r²SCAN predicts that Ti4BC2 (No. 63) has a second-order elastic constant C44 of 136 GPa, a second-order elastic constant C55 of 126 GPa and a second-order elastic constant C66 of 177 GPa.
r²SCAN predicts that InPt2Zr2Sb (No. 122) has a second-order elastic constant C11 of 219 GPa, a second-order elastic constant C12 of 104 GPa, a second-order elastic constant C13 of 104 GPa, a second-order elastic constant C33 of 216 GPa, a second-order elastic constant C44 of 71.8 GPa and a second-order elastic constant C66 of 72.1 GPa.
r2SCAN+rVV10 predicts that HgAg4Cl7 (No. 2) has a second-order elastic constant C11 of 53.1 GPa, a second-order elastic constant C12 of 29.1 GPa, a second-order elastic constant C13 of 23.8 GPa, a second-order elastic constant C22 of 45.9 GPa, a second-order elastic constant C23 of 25.9 GPa and a second-order elastic constant C33 of 39.9 GPa.
r²SCAN predicts that half-Heusler AlLiGe has a second-order elastic constant C11 of 133 GPa, a second-order elastic constant C12 of 27.5 GPa and a second-order elastic constant C44 of 63.0 GPa.
r2SCAN+rVV10 gives ScY3Sb4 (No. 65) a second-order elastic constant C11 of 118 GPa, a second-order elastic constant C12 of 20.3 GPa, a second-order elastic constant C13 of 62.2 GPa, a second-order elastic constant C22 of 161 GPa, a second-order elastic constant C23 of 20.2 GPa and a second-order elastic constant C33 of 119 GPa.
r2SCAN+rVV10 gives Au3In2Bi2 (C2/m) a second-order elastic constant C46 of -14.6 GPa.
r2SCAN+rVV10 gives C36H34N2NiO6 (No. 2) a second-order elastic constant C24 of -0.5 GPa, a second-order elastic constant C25 of 0.2 GPa, a second-order elastic constant C26 of 3.2 GPa, a second-order elastic constant C34 of 12.6 GPa, a second-order elastic constant C35 of 10.9 GPa and a second-order elastic constant C36 of 6.6 GPa.
r²SCAN predicts that Al9Pt3Y2 (No. 15) has a second-order elastic constant C46 of 3.1 GPa.
r²SCAN gives V6Rh5Pt (Immm) a second-order elastic constant C11 of 293 GPa, a second-order elastic constant C12 of 169 GPa, a second-order elastic constant C13 of 181 GPa, a second-order elastic constant C22 of 389 GPa, a second-order elastic constant C23 of 157 GPa and a second-order elastic constant C33 of 277 GPa.
r2SCAN+U gives ZnCrB2O6 (No. 148) a second-order elastic constant C11 of 367 GPa, a second-order elastic constant C12 of 158 GPa, a second-order elastic constant C13 of 103 GPa, a second-order elastic constant C33 of 229 GPa, a second-order elastic constant C44 of 58.0 GPa and a second-order elastic constant C14 of 10.0 GPa.
r2SCAN+rVV10 gives K2GeSe4 (P21/c) a second-order elastic constant C11 of 32.2 GPa, a second-order elastic constant C12 of 11.8 GPa, a second-order elastic constant C13 of 13.6 GPa, a second-order elastic constant C22 of 25.2 GPa, a second-order elastic constant C23 of 15.7 GPa and a second-order elastic constant C33 of 27.4 GPa.
r²SCAN predicts that Cu3F8 (No. 14) has a second-order elastic constant C46 of 1.6 GPa.
r²SCAN predicts that Hf2S3 (No. 9) has a second-order elastic constant C46 of 0.1 GPa.
r²SCAN gives MoMnNi2P4 (Pmm2) a second-order elastic constant C44 of 122 GPa, a second-order elastic constant C55 of 84.0 GPa and a second-order elastic constant C66 of 121 GPa.
r²SCAN predicts that LaMg6Ag (R-3m) has a second-order elastic constant C11 of 80.6 GPa, a second-order elastic constant C12 of 23.9 GPa, a second-order elastic constant C13 of 25.6 GPa, a second-order elastic constant C33 of 58.5 GPa, a second-order elastic constant C44 of 17.2 GPa and a second-order elastic constant C14 of -9.5 GPa.
r²SCAN gives In12Mg17 (No. 217) a second-order elastic constant C11 of 68.3 GPa, a second-order elastic constant C12 of 33.7 GPa and a second-order elastic constant C44 of 7.5 GPa.
r²SCAN gives RuAsP (No. 31) a second-order elastic constant C44 of 160 GPa, a second-order elastic constant C55 of 89.7 GPa and a second-order elastic constant C66 of 167 GPa.
r²SCAN predicts that Hf2YB6 (No. 191) has a second-order elastic constant C11 of 537 GPa, a second-order elastic constant C12 of 49.2 GPa, a second-order elastic constant C13 of 106 GPa, a second-order elastic constant C33 of 418 GPa and a second-order elastic constant C44 of 232 GPa.
r²SCAN gives BiCoTi (No. 216) a second-order elastic constant C11 of 249 GPa, a second-order elastic constant C12 of 79.3 GPa and a second-order elastic constant C44 of 50.4 GPa.
r²SCAN gives Co2TaHf2 (No. 71) a second-order elastic constant C11 of 249 GPa, a second-order elastic constant C12 of 159 GPa, a second-order elastic constant C13 of 134 GPa, a second-order elastic constant C22 of 275 GPa, a second-order elastic constant C23 of 113 GPa and a second-order elastic constant C33 of 249 GPa.
r²SCAN predicts that HfTi5C6 (C2/m) has a second-order elastic constant C46 of 6.0 GPa.
r²SCAN predicts that Ta4MnC2S4 (No. 10) has a second-order elastic constant C11 of 273 GPa, a second-order elastic constant C12 of 69.6 GPa, a second-order elastic constant C13 of 65.7 GPa, a second-order elastic constant C22 of 269 GPa, a second-order elastic constant C23 of 65.7 GPa and a second-order elastic constant C33 of 183 GPa.
r2SCAN+rVV10 gives CoTeSe2 (No. 11) a second-order elastic constant C44 of 14.4 GPa, a second-order elastic constant C55 of 14.0 GPa, a second-order elastic constant C66 of 7.1 GPa, a second-order elastic constant C15 of -1.6 GPa, a second-order elastic constant C25 of -3.2 GPa and a second-order elastic constant C35 of -10.8 GPa.
r²SCAN predicts that Sr3P3N7 (No. 13) has a second-order elastic constant C44 of 28.0 GPa, a second-order elastic constant C55 of 96.9 GPa, a second-order elastic constant C66 of 52.7 GPa, a second-order elastic constant C15 of -22.9 GPa, a second-order elastic constant C25 of 14.6 GPa and a second-order elastic constant C35 of -36.0 GPa.